crystal; space group; system; theory; frequency at 50% cumulative lattice thermal conductivity for 100 nm grains [cm^-1]; frequency at 90% cumulative lattice thermal conductivity for 100 nm grains [cm^-1]
Na2ReO3; P63/mcm; at 600 K; DFT (r2SCAN); 56; 759
LiInMo3O8; P3m1; at 300 K; r2SCAN+U; 104; 212
GdMnGe2O7; Cmme; at 600 K; r2SCAN+U; 77; 347
Sr2Bi2Te5; P-3m1; at 300 K; r2SCAN+rVV10; 39; 96